Crystal; Space group; Functional; Result
CsLuS2; P63/mmc; r2SCAN+rVV10 shifted to the HSE06 gap; "n(E ⊥ c) at 589 nm 2.31; refractive index at 589 nm for light polarized along c 2.26"
CaSi7N10; #7; r2SCAN shifted to the HSE06 gap; "refractive index at 589 nm for light polarized nearly perpendicular to the ab plane 1.95; refractive index for 589 nm light polarised parallel to the b-axis 1.96; index of refraction at 6° to the a-axis for a wavelength of 589 nm 1.97"
Sr3C3H2; Cmcm; r2SCAN shifted to the HSE06 gap; "a-axis refractive index at 589 nm 2.38; refractive index for 589 nm light polarised parallel to the b-axis 2.25; refractive index at 589 nm for light polarized along c 3.69"